| crystal | space group | method | remark | result |
|---|---|---|---|---|
| BaGe2YZn2 | P-3m1 | r2SCAN | - | avg. Im ε_inter for λ from 800 to 2500 nm 9.4 |
| LaSSe | P4/nmm | r2SCAN | - | elastic modulus c11 132 GPa; elastic modulus c12 59.3 GPa; elastic modulus c13 43.1 GPa; elastic modulus c33 147 GPa; elastic modulus c44 38.3 GPa; elastic modulus c66 26.2 GPa |
| Nb2PS10Tl | Pc | r²SCAN+rVV10 | - | band gap pressure coefficient -61.9 meV/GPa; calculated V(dE_g/dV) 1.42 eV; calculated change in the smallest direct energy gap per unit volumetric strain 1.49 eV; bulk modulus 22.9 GPa |
| IrMg3O6 | R-3 | vdW-DF-cx | doubtful: a missing or small moment may come from starting with too little spin, or none | electronic DOS in a window of about ±0.4 eV centered on the Fermi energy 0.620 states/eV per atom |
| Sc4AlGe7 | I-4m2 | r2SCAN | - | Vzz at the Al nucleus -0.24 ×10²¹ V/m²; EFG asymmetry parameter η at the Al site 0.00; magnitude of e²qQ/h at the Al site 0.867 MHz; highest zero-field quadrupole resonance frequency of the Al nuclei 0.260 MHz |
| FNa5O16Si4Tb4 | I-4 | r2SCAN | - | V/N 12 Å³ per atom |
| Au4Ba2Sb3Sn | P-4m2 | r²SCAN+rVV10 | - | reflectivity at 450 nm 49 %; reflectivity at 550 nm 50 %; reflectivity at 633 nm 47 %; reflectivity at 650 nm 47 % |
| C4H14Cl2N2Pd | P21/c | r²SCAN+rVV10 | - | energy above the hull (EAH) 141 meV/atom; cohesive energy of the solid 3.80 eV atom⁻¹; volumetric mass density 1.99 g/cm^3 |